First-principles data

[hybrid DFT (HSE06)] MnC6N2H4Br2 (P21): calculated VBM–CBM gap = 2.72 eV
[optB88-vdW] TiAu4Ag (C2/m, monoclinic) (remark: doubtful: it includes the strain energy of another functional's geometry): ΔHf = -0.20 eV/atom
[DFT (r2SCAN)] Ho3Os (Pnma, orthorhombic): Ho 5d orbital occupancy per atom = 2.0, centroid of the occupied Ho 5d PDOS (EF = 0) = -1.85 eV, Os 5d orbital occupancy per atom = 7.2, centroid of the occupied Os 5d PDOS (EF = 0) = -2.19 eV
[r2SCAN+rVV10] cubic LiCl(100) deposited on monoclinic LuNbO4(010): interfacial work of separation = 0.874 J/m², d_min (film–substrate) = 1.94 Å, interfacial dipole shift = -0.298 eV
[DFT (r2SCAN)] PdPt3Si2 (Pmc21): V/N = 14.6 A^3/atom
[DFT (r2SCAN)] ScZr2 (Cmcm, orthorhombic): interband imaginary permittivity ε″ at 0.5 eV = 53, interband imaginary permittivity ε″ at 0.75 eV = 45, interband imaginary permittivity ε″ at 1 eV = 44, interband imaginary permittivity ε″ at 1.25 eV = 31, interband imaginary permittivity ε″ at 1.5 eV = 33, interband imaginary permittivity ε″ at 2 eV = 25
[r2SCAN+rVV10] BaCaLa2Se4 (P2/m, monoclinic): interband imaginary permittivity ε″ at 0.5 eV = 6.7, interband imaginary permittivity ε″ at 0.75 eV = 5.4, interband imaginary permittivity ε″ at 1 eV = 1.9, interband imaginary permittivity ε″ at 1.25 eV = 1.3, interband imaginary permittivity ε″ at 1.5 eV = 1.6, interband imaginary permittivity ε″ at 2 eV = 1.8
[DD-r2SCANH] RbCuO2 (Cmcm), on the lattice of CsCuO2: calculated VBM–CBM gap = 4.55 eV
[DFT (PBEsol)] Zn4S3Se (R3m): ΔHf = -0.78 eV/atom
[hybrid DFT (HSE06)] Lu2BeO4 (I4/mmm, tetragonal): bulk modulus K at the HSE06 level = 211 GPa, modulus of rigidity from HSE06 = 132 GPa, modulus of elasticity (HSE06) = 328 GPa
[PET-MAD-S 1.6+D3(BJ) (machine-learned potential)] Ti4SnS10 (C2/m, monoclinic), +3.6% biaxial strain in the (001) plane: elastic strain energy = 13.85 meV per atom, ⟨σ∥⟩ (tension positive) = 2.798 GPa
[hybrid DFT (HSE06)] Cs2Cu3ScF12 (C2/m, monoclinic): calculated bandgap Eg for a single spin orientation = 4.83 eV
[DFT (r2SCAN)] RbCdInI6 (P312): minimum optical phonon frequency ω_min at the Γ point (imaginary modes negative) = 29.49 cm-1, one-third of the trace of the high-frequency dielectric tensor = 3.706, zero-frequency electronic refractive index (directional average) = 1.925
[DFT (r2SCAN)] SrLaMgRuO6 (P2_1, monoclinic): V/N = 12.3 A^3/atom
[DFT (r2SCAN)] Fe4Pt5Zn (P4/mmm, tetragonal): electric field gradient Vzz at Zn = -2.16 ×10²¹ V/m², ηQ(Zn) = 0.00, magnitude of e²qQ/h at the Zn site = 6.36 MHz, highest pure quadrupole resonance frequency of zinc = 1.91 MHz
[DFT (r2SCAN)] Sc3BSb (Pm-3m): unscreened intraband plasma energy = 3.01 eV, lowest plasmon energy = 15.38 eV, interband absorption edge = 0.37 eV, solar absorptance at zero transmittance = 53 %, T_vis of a 10 nm film = 33 %, mean interband ε″ (800–2500 nm) = 17
[r2SCAN+rVV10 shifted to the HSE06 gap] KPuH2Br8 (P-1, triclinic): calculated onset–gap separation (E_onset − E_gap) = 0.19 eV, direct absorption edge (α = 10 μm⁻¹) = 1.93 eV, direct absorption coefficient at 589 nm = 13 per μm, limiting efficiency of a 0.5-micrometre-thick solar cell based on the direct absorption spectrum = 25.0 %
[r2SCAN+rVV10 and r2SCAN] MgSb (Pbca): centre of the most intense infrared absorption band = 212 cm-1, intensity of the strongest IR band = 187 km/mol, total IR intensity = 666 km/mol, highest longitudinal-optic (LO) polar mode frequency = 286 cm-1
[DFT (r2SCAN)] AgAu3Al (P21/c): calculated band gap with SOC = 0.00 eV
[DFT (r2SCAN)] CaZnGa2 (Cmcm, orthorhombic): V/N = 19.2 A^3/atom
[DFT (r2SCAN)] YScInN3 (Imm2, orthorhombic): V/N = 13.0 A^3/atom
[DFT (r2SCAN)] RhSbF6 (Fm-3m, cubic): compression modulus = 94 GPa
[DFT (r2SCAN)] Mg2Pd9Sb (P4/mmm, tetragonal): electric field gradient Vzz at Mg = 0.13 ×10²¹ V/m², ηQ(Mg) = 0.00, magnitude of e²qQ/h at the Mg site = 0.635 MHz, highest pure quadrupole resonance frequency of magnesium = 0.191 MHz, electric field gradient Vzz at Sb = 0.84 ×10²¹ V/m², ηQ(Sb) = 0.00
[DFT (r2SCAN)] Ti2O(PO4)2 (C2/m), at 600 K: phonon frequency at which cumulative κ_lat reaches 50% of the total = 88 cm-1, phonon frequency at which cumulative κ_lat reaches 90% of the total = 374 cm-1